DFT results

trigonal Cd$_{5}$ZnS$_{5}$Se (P3m1) / PET-MAD-S 1.6 (machine-learned potential) / lowest optical phonon at the zone centre (negative if imaginary) 24.50 cm⁻¹ / mean lattice thermal conductivity at 300 K 7.826 W/(m K) / lattice thermal conductivity across the c axis at 300 K 8.123 W/(m K) / lattice thermal conductivity along the c axis at 300 K 7.234 W/(m K) / mean lattice thermal conductivity at 300 K with a single isotope of each element 8.140 W/(m K)
4H-SiC (P6$_{3}$mc), vacancy-mediated Se diffusion on the Si sublattice, -2 charge state / hybrid DFT (HSE06) / migration barrier (within the (0 0 1) plane) 5.34 eV / top of the highest hop in which the guest moves 5.23 eV
monoclinic La$_{8}$Co$_{3}$Ir$_{2}$ (C2/m) / DFT (r2SCAN) / plasma frequency 2.41 eV / rms Fermi velocity 3.19 ×10⁵ m/s / resistivity times mean free path 29.0 ×10⁻¹⁶ Ω m² / lowest plasma frequency 2.32 eV / highest plasma frequency 2.46 eV / resistivity times mean free path along best axis 28.3 ×10⁻¹⁶ Ω m²
monoclinic Ca$_{2}$NiSi$_{2}$ (C2/m) / DFT (r2SCAN) / resistivity times mean free path along worst axis 37.1 ×10⁻¹⁶ Ω m²
CaCuSi3 (I4mm) / DFT (r2SCAN) / absorption of a small sphere in water (400 to 700 nm) 9.2 μm²/μm³ / absorption of a small sphere in water (700 to 1350 nm) 4.4 μm²/μm³
P6$_{3}$/mmc titanium silicon carbide (0001) deposited on R$\bar{3}$m KNdS$_{2}$(0001) / r2SCAN+rVV10 (remark: this method failed a lab check: work of separation) / work of separation 0.36 J/m²
tetragonal Ti$_{2}$FeAl$_{2}$ (I4$_{1}$/amd) / DFT (r2SCAN) / Curie temperature 13 K / mean field temperature 20 K / Curie Weiss temperature 20 K / magnon bandwidth 36 meV
hexagonal Ca$_{6}$SeS$_{5}$ (P$\bar{6}$2m) / DFT-PBEsol / calculated band gap 2.31 eV
hexagonal La2O3 (P-3m1), Sr on La's site / hybrid DFT (HSE06) (remark: the host may rearrange around Sr_La(+1); shallow levels aren't counted) / highest stable charge 1 e
SnGe3C2 (Cm), at 8 GPa / DFT (r2SCAN) / calculated band gap 0.00 eV
tetragonal Nb$_{8}$C (I4/mmm) / DFT (r2SCAN) / calculated band gap 0.00 eV
tetragonal YB$_{2}$C$_{2}$(100) surface (P4/mbm), half a plane of Y termination above B / DFT (r2SCAN) / outer atoms move out from slab middle (Y) -0.20 Å
MnAg2Au8 (C2/m) / DFT (r2SCAN) / mean Bader charge (Mn) 1.11 e / mean Bader charge (Ag) 0.25 e / mean Bader charge (Au) -0.20 e
orthorhombic Ca$_{5}$As$_{4}$ (Cmce), at 300 kelvin / r2SCAN+rVV10 / frequency below which heat is carried (50%) 48 cm-1 / frequency below which heat is carried (90%) 139 cm-1
orthorhombic MnPd$_{3}$Al (Cmcm) / DFT (r2SCAN) / mean Bader charge (Mn) 0.91 e / mean Bader charge (Pd) -0.90 e / mean Bader charge (Al) 1.79 e
trigonal In$_{2}$AlN$_{3}$ (P3m1), P = 5 GPa / hybrid DFT (HSE06) / calculated band gap 1.51 eV